Simulation summary

Ca2STe in R3m by revTPSS → V/N 37.4 Å^3/atom